Simulation summary

monoclinic Sr<sub>2</sub>GeF<sub>8</sub> (C2/m) by PET-MAD-S 1.6 (machine-learned potential) => min. optical phonon freq. at Γ (imag. as negative) 74.83 cm^-1
HfZn5 (Cmmm) by DFT (r2SCAN) => min. optical phonon freq. at Γ (imag. as negative) 91.74 cm^-1
CsIrS2 (P-3m1) by DFT-PBEsol => min. optical phonon freq. at Γ (imag. as negative) 56.17 cm^-1, orientationally averaged electronic relative permittivity ε<sub>r</sub>,∞ 9.430, directionally averaged long-wavelength refractive index 3.071
cubic VRhSn (F-43m), cell parameters taken from TaRhSn by PET-MAD-S 1.6+D3(BJ) (machine-learned potential) => min. optical phonon freq. at Γ (imag. as negative) 171.0 cm^-1
hexagonal AuIrO<sub>2</sub> (P6<sub>3</sub>/mmc) by DFT-PBEsol => min. optical phonon freq. at Γ (imag. as negative) 34.12 cm^-1
tetragonal BaCu<sub>2</sub>Bi<sub>2</sub> (P4/nmm) by hybrid DFT (HSE06) => min. optical phonon freq. at Γ (imag. as negative) 20.52 cm^-1
WC-type ruthenium monoboride, (11-20)-plane biaxial strain: +2.4% by DFT (r2SCAN) => min. optical phonon freq. at Γ (imag. as negative) 481.6 cm^-1
tetragonal ordered YSc<sub>0.5</sub>In<sub>0.5</sub>N<sub>2</sub> (P4/mmm) by optB86b-vdW => min. optical phonon freq. at Γ (imag. as negative) -144.7 cm^-1